Calculated properties

Formula	Symmetry	Functional	Result
Mg(CF₄)₃(PF₆)₂	P1	r2SCAN+rVV10	unit cell volume 399.0 Å³; number of atoms in the cell 30
V10BSi6	P-31m	DFT (PBE)	volume of the unit cell (17 atoms) 214.9 Å³; volume per atom 12.64 Å³
W₂Ru	I4/mmm	SCAN+rVV10	volume of the conventional unit cell (6 atoms) 90.68 Å³; volume per atom 15.11 Å³
Y₃Co₂Zn	P4/mmm	HSE06 hybrid DFT	unit cell volume (Z = 1) 129.1 Å³
MgCd₃O₄	P3m1	DFT (PBEsol)	volume of the conventional unit cell 122.4 Å³; number of formula units Z 1; volume per atom 15.31 Å³
CsRb₃F₈	Immm	HSE06 hybrid DFT	cell volume V 485.0 Å³; number of formula units Z 2; volume per atom 20.21 Å³
Zr₂CN	P3m1	PET-MAD-S 1.6 (machine-learned potential)	cell volume 151.7 Å³; number of atoms in the cell 12
Pt₄PdNi₅	P4/mmm	r2SCAN meta-GGA	volume of the conventional unit cell (10 atoms) 130.8 Å³
Cu₂SnSb	P6̄m2	OFR2	unit cell volume 74.73 Å³; number of atoms in the cell 4; volume per atom 18.68 Å³
PtPdSnSi	Pmc2₁	PET-OMat-S (machine-learned potential)	unit cell volume (8 atoms) 143.5 Å³
ordered Mg₀.₅Cd₀.₅GeAsP	C2	r2SCAN+rVV10	conventional cell volume 372.5 Å³; number of atoms in the cell 16
Ru2As2TeSe	P-1	r2SCAN meta-GGA	unit cell volume 227.1 Å³; number of formula units Z 2